Calculated properties

We ran r2SCAN+rVV10 on BiSc₆S₄ in No. 194 and found that its unit cell volume is 436.9 Å³, its number of atoms in the cell is 22 and its volume per atom is 19.86 Å³.
We ran PBEsol on Nb₂MoSi in No. 131 and found that its unit cell volume (8 atoms) is 124.2 Å³.
When AgIn in P6/mmm is calculated with PET-OMAD-S (machine-learned potential), the unit cell volume (Z = 3) is 132.8 Å³.
When SrAlO2F in C2221 is calculated with r2SCAN, the unit cell volume is 281.0 Å³ and the number of formula units Z is 4.
We ran r2SCAN0+SOC on Ga2AlBP4 in R3m and found that its unit cell volume (hexagonal axes, 24 atoms) is 432.0 Å³.
We ran r2SCAN on YSc₃Mg₄ in No. 123 and found that its unit cell volume is 195.1 Å³ and its number of atoms in the cell is 8.
We ran SevenNet-l3i5 (machine-learned potential) on SrMg₂Ta₂O₈ in No. 160 and found that its unit cell volume (hexagonal axes, Z = 3) is 558.8 Å³ and its volume per atom is 14.33 Å³.
We ran rVV10 on C₄H₄GaI₃N₂ in No. 2 and found that its unit cell volume (28 atoms) is 535.9 Å³.
We ran r2SCAN on HfTaCN in No. 51 and found that its unit cell volume (Z = 2) is 91.43 Å³.
We ran LDA on zinc-blende GaAs in F-43m and found that its unit cell volume (Z = 4) is 178.7 Å³.
We ran r2SCAN+rVV10 on Ti₂VSiP₅ in No. 62 and found that its unit cell volume is 492.8 Å³ and its number of formula units Z is 4.
We ran r2SCAN+U on CsCoBr3 in P63/mmc and found that its unit cell volume (Z = 2) is 320.1 Å³.
When Pt₄S₇Te in No. 160 is calculated with MACE-MPA-0 (machine-learned potential), the unit cell volume (hexagonal axes) is 783.1 Å³ and the number of formula units Z is 3.
When tetradymite-type Sb₂Te₂Se is calculated with r2SCAN+D4, the unit cell volume (hexagonal axes) is 469.5 Å³ and the number of formula units Z is 3.
When KAlTe₂ in No. 140 is calculated with PBE, the unit cell volume (16 atoms) is 537.0 Å³.
We ran r2SCAN+rVV10 on S in Pnnm and found that its unit cell volume (24 atoms) is 612.0 Å³.
When Pb₂SbAsTe₅ in No. 156 is calculated with rev-vdW-DF2, the unit cell volume is 288.4 Å³ and the number of atoms in the cell is 9.
We ran r2SCAN on Sc₂PtGe in No. 11 and found that its unit cell volume (Z = 2) is 152.7 Å³.
We ran r2SCAN+rVV10 on C₂₂H₁₈Cu₄I₄N₄S₂ in No. 2 and found that its unit cell volume (54 atoms) is 693.9 Å³ and its volume per atom is 12.85 Å³.
We ran r2SCAN on Ti₃WB₆ in No. 38 and found that its unit cell volume (Z = 2) is 184.0 Å³.
We ran PW91+U on pyrochlore lead pyrotantalate and found that its unit cell volume is 1260 Å³, its number of formula units Z is 8 and its volume per atom is 14.32 Å³.
When LaNi₂Si in No. 194 is calculated with r2SCAN, the unit cell volume (Z = 2) is 139.8 Å³.
We ran MACE-MPA-0 (machine-learned potential) on Ga2B5As2Sb5 in R3m (remark: doubtful: it relaxed to a cell whose proportions differ from the given one's by over 8%) and found that its unit cell volume (hexagonal axes, 42 atoms) is 821.0 Å³ and its volume per atom is 19.55 Å³.
We ran PET-OMat-S (machine-learned potential) on Ba₃PBi in No. 194 and found that its unit cell volume (Z = 2) is 428.3 Å³.